Computed values

crystal	symmetry	case	method	cell volume per atom [Å3/atom]
BaY₂PtO₅	P4/mbm, no. 127	-	DFT-r2SCAN	14
VCoNiSi₃	R3m, no. 160	uniaxial strain ε = +0.75% along [1-100]	DFT-PBEsol	13
AgTlO₂	R-3m, no. 166	-	SevenNet-l3i5 (machine-learned potential)	17
Mg₃TiSe₅	P-4m2, no. 115	-	r2SCAN+rVV10	25
Pt₅GaAs	P4/mmm, no. 123	-	DFT-PBEsol	16
NiPt2Co	P4/mmm	-	PET-OMat-S (machine-learned potential)	13
TiMoSi₂C₄	P3m1, no. 156	at a pressure of 4 GPa	DFT-r2SCAN	11
TiNiPt2AlGa	Pmm2	Pmm2 order with 100% unlike pairs	DFT-r2SCAN	14
CsSrAs	P4/nmm, no. 129	-	optB88-vdW	41
Al₃₂N	P-43m, no. 215	NSP calculation	DFT-r2SCAN	16
Na₃Sr₂LuW₄Re₂O₂₄	I-4, no. 82	-	DFT-HSE06	14
Ni₂Ga₂O₅	C2/m, no. 12	-	r2SCAN+U	10